triclinic NiMn₂GaO₆ (P1, No. 1)
functional: r²SCANh
computed least direct gap: 1.13 eV
density: 5.80 g/cm³
energy above competing phases: 53 meV/atom

trigonal SrEu₂I₆ (P3̄1m, No. 162)
functional: r²SCAN+rVV10
computed least direct gap: 1.34 eV
computed band gap with spin-orbit coupling: 1.05 eV